Calculated properties

AlGa3P2Sb2 [C2] by MS2 (remark: doubtful: it includes the strain energy of another functional's geometry) → formation energy -0.3 eV/atom
SnN2S2 [C2/m], holes in the valence band by r2SCAN+SOC → Seebeck coefficient at 300 K (doping 1e+18 per cm³) 695 μV/K, Seebeck coefficient at 300 K (doping 1e+19 per cm³) 497 μV/K, Seebeck coefficient at 300 K (doping 1e+20 per cm³) 300 μV/K, Seebeck coefficient at 300 K (doping 1e+21 per cm³) 112 μV/K
Si, arsenic-oxygen pair (As_Si–O_i) by HSE06 hybrid DFT → binding energy (positive if they attract) (As_Si(+1) + O_i(0) → As_Si–O_i(+1)) 0.15 eV
Pt2CsSe3 [R-3m], electron carriers by r2SCAN+SOC (remark: The undoped crystal's own electrons and holes change the coefficient by 10 μV/K or more up to 10¹⁸ per cm³ at 900 K, and the second set's often at heavier doping and lower temperature too. Those values hang on the gap, and on giving electrons and holes the same relaxation time. r2SCAN usually makes a gap too narrow. HSE06 gives these bands a gap of 1.59 eV) → highest power factor over relaxation time (300 K) 9.9 ×10¹⁰ W/(m K² s), highest power factor over relaxation time (600 K) 25 ×10¹⁰ W/(m K² s), highest power factor over relaxation time (900 K) 38 ×10¹⁰ W/(m K² s)
ilmenite-type MgGeO3 [R-3], +1% [0001] uniaxial strain by r2SCAN meta-GGA → mean transverse strain -0.164 %
Rh4Ti4AsP3 [P-43m] by PET-OMAD-S (machine-learned potential) → volume 16 Å³/atom
Zn2HgTe3 [Cc], mercury vacancy, growth conditions most conducive to defect formation by r2SCAN+rVV10 with HSE06 band edges → formation energy with Fermi level in mid gap 0.66 eV
Cccm SrGa2Te4(010) on R-3m Ba2NF(01-12), fit 2 by r2SCAN+rVV10 with HSE06 band edges → valence offset (film less substrate) -0.527 eV, conduction offset (film less substrate) -1.52 eV